First-principles data

According to r2SCAN+rVV10, AgGaSnO2 (silver gallium tin oxide) in P2/m has a density of 7.26 g/cm³, an energy above competing phases of 98 meV/atom, a cohesive energy of 4.34 eV/atom and a states at Fermi level of 0.12 per eV per atom. At the DFT (r2SCAN) level, Ti5MoGa3 in P63/mcm shows a volume of 15.8 Å³ per atom. According to DFT (r2SCAN), ilmenite-type NaBiO3 has a density of 6.51 g/cm³, an energy above competing phases of -18 meV/atom and a cohesive energy of 3.63 eV/atom. As measured, NaBiO3 (R-3) has a density of 6.5 g/cm³ (given as relative density). At the MS-B86bl level, Cl_{i}^{0} in NaMoCl6 (sodium molybdenum chloride) in R-3 (32-atom supercell, referenced to the pure elements) (remark: doubtful: it includes the strain energy of another functional's geometry) shows a defect formation energy of 1.41 eV. According to DFT (r2SCAN), the (S_{As}–V_{As}) defect complex in GaAs (gallium arsenide) (remark: S_As–v_As can rearrange into a lower defect; v_As can rearrange into a lower defect) has a binding energy (positive if they attract) (S_As(+1) + v_As(+1) → S_As–v_As(+2)) of -0.07 eV. At the DFT (r2SCAN) level, the (100) surface of Y2CuTe4 in Fd-3m shows a surface energy of 0.40 J/m². According to r2SCAN+rVV10 with HSE06 band edges, O_{P} in NaP15 (sodium phosphide) in P-1 (Wyckoff 2i, x = 0.11, y = 0.91, z = 0.35, growth conditions giving the defect its lowest formation energy) has a formation energy with Fermi level in mid gap of 1.75 eV. At the hybrid DFT (HSE06) level, the (C_{S}–Ta_{W}) defect complex in 2H-WS2 shows a net spin moment (charge -1) of 0 μB and a net spin moment (charge -2) of 1 μB. At the HSE06+D3(BJ) level, TeSePtS6 in Cm shows a volume of 21.1 Å³ per atom. According to DFT (r2SCAN), YZrCu2 in P4/mmm (remark: metallic, and in good metals electrons carry most of the heat) has a bulk over shear modulus of 2.58, a longitudinal sound speed of 4.62 km/s, a transverse sound speed of 2.34 km/s, a mean sound speed of 2.62 km/s, a Debye temperature of 292 K and a minimum lattice thermal conductivity of 0.73 W/(m K). At the r2SCAN+U level, Mn2Sn3O8 in C2/m shows a Neel temperature of 4.3 K, a mean field temperature of 13 K and a Curie Weiss temperature of 1.5 K. At the r2SCAN+SOC level, Ba2SrCa intermetallic in Cmm2 (remark: doubtful) shows a mean Fermi velocity of 2.297 10⁵ m/s.